DFT results

Within r²SCAN, W59Cu29Al12 glass (at.%) (remark: a learned potential made the glass; some cells are partly ordered) is found to have a states at Fermi level of 0.54 per eV per atom and a bare Sommerfeld coefficient of 1.6 ×10⁻⁴ k_B/K per atom.
Within PBEsol, harmonic, at constant volume, Ni2N [P4/mmm, No. 123] is found to have a harmonic heat capacity at 298 K by PBEsol of 61.2 J/(mol K).